Computed values

Calculations on a nearest-neighbor Bi_Si–Al_Si pair in c-Si with r²SCAN yield a binding energy (positive if they attract) (Al_Si(-1) + Bi_Si(+1) → Al_Si–Bi_Si(0)) of 0.64 eV.
Calculations on a nearest-neighbor La_Hf–In_Hf pair in monoclinic HfO₂ (#14) with r²SCAN yield a binding energy (positive if they attract) (In_Hf(-1) + La_Hf(-1) → In_Hf–La_Hf(-2)) of -0.09 eV.
Calculations on S on N's site next to interstitial N in wurtzite AlN (P63mc) with HSE (remark: the host may rearrange around S_N–N_i(-2)) yield a binding energy (positive if they attract) (S_N(+1) + N_i(-3) → S_N–N_i(-2)) of 1.81 eV.
With HSE, we obtain for a nearest-neighbor v_O–Ge_Al pair in α-Al₂O₃ (remark: Ge_Al–v_O can rearrange into a lower defect) a binding energy (positive if they attract) (Fermi level at the valence band's top) of -0.91 eV, a binding energy (positive if they attract) (Fermi level at mid-gap) of 1.95 eV and a binding energy (positive if they attract) (between neutral defects) of 2.19 eV.